[r²SCAN+rVV10] Zr3IBr7 in P3m1: modulus of rigidity (G) = 11.8 GPa, Young's modulus = 29.5 GPa, lateral contraction ratio ν = 0.25, crystallographic density D_x = 4.81 g/cm3, bulk modulus = 15.9 GPa, Ranganathan–Ostoja-Starzewski anisotropy index = 5.5
[r²SCAN] PdSrSi in P213: modulus of rigidity (G) = 25.0 GPa, Young's modulus = 67.4 GPa, lateral contraction ratio ν = 0.35, crystallographic density D_x = 5.31 g/cm3, bulk modulus = 74.6 GPa, Ranganathan–Ostoja-Starzewski anisotropy index = 0.60
[r²SCAN] Sc6Mg7 in R-3m: modulus of rigidity (G) = 25.1 GPa, Young's modulus = 64.6 GPa, lateral contraction ratio ν = 0.29, crystallographic density D_x = 2.37 g/cm3, bulk modulus = 50.4 GPa, Ranganathan–Ostoja-Starzewski anisotropy index = 0.38
[r²SCAN+rVV10] ZrBa6O8 in Fm-3m: modulus of rigidity (G) = 43 GPa, Young's modulus = 109 GPa